| Formula | Space group | Case | Theory | Remark | Formation energy [eV per atom] |
|---|---|---|---|---|---|
| La2NiRh3Sb4 | P-4m2 | - | r²SCAN | - | -0.88 |
| Sc2Pt9Zn | P4/mmm | - | r²SCAN | - | -0.87 |
| InAlSeS | Cm | - | HSE06 | doubtful: it includes the strain energy of another functional's geometry | -0.83 |
| B20 cobalt monogermanide | P213 | - | LAK | doubtful: it includes the strain energy of another functional's geometry | 0.16 |
| FePd6Bi | Fm-3m | - | r²SCAN | - | -0.16 |
| Hf3Si2 | P4/mbm | - | BEEF-vdW, with its ensemble's spread | - | -0.78 |
| Pb3HgS2Te2 | P3m1 | - | LAK | doubtful: it includes the strain energy of another functional's geometry | -0.37 |
| C30H12O4 | P-1 | - | LDA | doubtful: it includes the strain energy of another functional's geometry | -0.15 |
| Mg2CrSO8 | Amm2 | - | AM05 | - | -2.04 |
| TiTaSb | I4/mmm | - | HSE06 | doubtful: it includes the strain energy of another functional's geometry | -0.42 |
| V2GeO6 | C2/m | - | vdW-DF2 | doubtful: it includes the strain energy of another functional's geometry | -2.24 |
| Rb3NbO4 | Pnma | NSP calculation | r2SCAN+U | - | -2.43 |